glassy aluminum lanthanum oxide (Al0.69La0.31O1.5) was studied in r²SCAN+rVV10 (remark: a learned potential made the glass; this method failed its lab check; its conductivities tend to be low), where its thermal conductivity at 300 K from Allen-Feldman theory equals 0.904 W/m-K and its thermal diffusivity at 300 K equals 0.408 mm²/s.

Within r²SCAN+rVV10, amorphous Si23Sb21Ag5Te51 (remark: a learned potential made the glass; this method failed its lab check; its conductivities tend to be low) is found to have a thermal conductivity at 300 K from Allen-Feldman theory of 0.127 W/m-K and a thermal diffusivity at 300 K of 0.106 mm²/s.